Simulation summary

- (102)-oriented stannite-type Cu$_{2}$CdSnS$_{4}$ surface: the study of adsorption in HSE06+D4 (starting from r2SCAN's structures) adsorption energy of S by HSE06+D4 0.40 eV